DFT results

Calculations on rhombohedral AlK₅Ge₈ (#166) with r²SCAN shifted to the HSE06 gap yield a calculated absorption onset relative to the band gap of 0.11 eV, an absorption threshold for vertical transitions at α = 10 μm⁻¹ of 1.90 eV, a direct optical absorption coefficient α at λ = 589 nm of 23 per μm and a η_max of an ideal 0.5 μm thick solar cell (direct transitions only) of 26.3 %.

With r²SCAN shifted to the HSE06 gap, we obtain for triclinic AlInCu₂SeS₃ (#1) a calculated absorption onset relative to the band gap of 0.08 eV, an absorption threshold for vertical transitions at α = 10 μm⁻¹ of 2.97 eV, a direct optical absorption coefficient α at λ = 589 nm of 3.1 per μm and a η_max of an ideal 0.5 μm thick solar cell (direct transitions only) of 22.9 %.

Calculations on Ba2Cu3O6 (P2/m) with r²SCAN shifted to the HSE06 gap yield a calculated absorption onset relative to the band gap of 0.02 eV, an absorption threshold for vertical transitions at α = 10 μm⁻¹ of 1.86 eV and a η_max of an ideal 0.5 μm thick solar cell (direct transitions only) of 28.3 %.

With r²SCAN shifted to the HSE06 gap, we obtain for monoclinic Ag₃Sb₃O₁₄P₂ (#14) a calculated absorption onset relative to the band gap of 0.75 eV, an absorption threshold for vertical transitions at α = 10 μm⁻¹ of 5.31 eV, a direct optical absorption coefficient α at λ = 589 nm of 0.00 per μm and a η_max of an ideal 0.5 μm thick solar cell (direct transitions only) of 5.1 %.

Calculations on monoclinic MoP₄O₁₂ (#15) with r²SCAN+U shifted to the HSE06 gap yield a calculated absorption onset relative to the band gap of 0.37 eV, an absorption threshold for vertical transitions at α = 10 μm⁻¹ of 3.07 eV, a direct optical absorption coefficient α at λ = 589 nm of 0.00 per μm and a η_max of an ideal 0.5 μm thick solar cell (direct transitions only) of 8.9 %.

Calculations on K2YbP4O12 (I-4) with r²SCAN shifted to the HSE06 gap yield a calculated absorption onset relative to the band gap of 0.00 eV, an absorption threshold for vertical transitions at α = 10 μm⁻¹ of 4.65 eV, a direct optical absorption coefficient α at λ = 589 nm of 0.00 per μm and a η_max of an ideal 0.5 μm thick solar cell (direct transitions only) of 11.0 %.

With r²SCAN shifted to the HSE06 gap, we obtain for orthorhombic PrLa₄N₅ (#71) (remark: 4f levels left out) a calculated absorption onset relative to the band gap of 0.10 eV, an absorption threshold for vertical transitions at α = 10 μm⁻¹ of 0.98 eV, a direct optical absorption coefficient α at λ = 589 nm of 20 per μm and a η_max of an ideal 0.5 μm thick solar cell (direct transitions only) of 23.3 %.

With r²SCAN+rVV10 shifted to the HSE06 gap, we obtain for monoclinic U₂PaCs₃As₆ (#12) a calculated absorption onset relative to the band gap of 0.37 eV, an absorption threshold for vertical transitions at α = 10 μm⁻¹ of 1.56 eV, a direct optical absorption coefficient α at λ = 589 nm of 32 per μm and a η_max of an ideal 0.5 μm thick solar cell (direct transitions only) of 22.7 %.